## ordered LiMg₀.₅Hg₀.₅F₄ (Cmmm, no. 65)
r²SCAN results
net moment: 0.00 μB per atom

## Rb₃AgMn₂Cl₉ (P-3m1, no. 164)
r²SCAN+U+rVV10 results
net moment: 0.60 μB per atom

## InAl3Bi4 (P-43m)
r²SCAN+rVV10 results
net moment: 0.00 μB per atom

## MnGa2O4 (C2/m), (110) surface, 8.6 Å film
DFT-LDA results
remark: not the ground state
net moment: 0.71 μB per atom

## Ca2CuO3 (Immm)
r²SCANh results
remark: in its own antiferromagnetic order
net moment: 0.00 μB per atom

## Cs3Mn3V4O16 (P-1)
r²SCAN+U results
net moment: 0.46 μB per atom

## Hf₃NbN (Pm-3m, no. 221)
r²SCAN results
net moment: 0.00 μB per atom

## MnNiGe (P63/mmc), spins parallel
rVV10 results
net moment: 0.91 μB per atom

## SrMgVF₆ (P-31c, no. 163)
r²SCAN+U results
net moment: 0.33 μB per atom

## RhCo₃ (311) surface (Pm-3m, no. 221), 6.5 Å film
r²SCAN results
net moment: 1.75 μB per atom

## KGaUBr6 (P-31c)
r²SCAN+U results
net moment: 0.22 μB per atom

## UGeO₄ (I4₁/amd, no. 141)
r²SCAN+U results
net moment: 0.00 μB per atom